First-principles data

Q: What does r2SCAN0 give for potassium hexafluorohafnate (P-3m1)?
A: The magnetic moment is 0.00 μB per formula unit.

Task: estimate the DFT (r2SCAN) result for SnRh3Sc4 (Amm2).
Answer: magnetic moment 0.00 μB per formula unit

Q: What does r2SCAN+rVV10 give for ZrHf2O (Cc)?
A: The magnetic moment per formula unit is 0.00 μB.

Q: What does DFT (r2SCAN) give for Pb3Zr5Te (P63/mcm)?
A: The total spin moment is 0.00 μB/formula unit.

Q: What does hybrid DFT (HSE06) give for Mg2Al3O6 (I-43m)?
A: The magnetic moment is 0.00 μB per formula unit.

Task: estimate the DFT (r2SCAN) result for WNiPt (Pnma).
Answer: net moment per formula unit 0.00 μB

Q: What does DFT (r2SCAN) give for Cr3Ru2Ge2 (P4/mmm) (remark: the magnetic order is undecided)?
A: The net magnetic moment is 2.34 μB/formula unit.

Q: What does DFT (r2SCAN) give for lanthanum monofluoride (P42/m) (remark: the magnetic order is undecided)?
A: The magnetic moment per formula unit is 0.11 μB.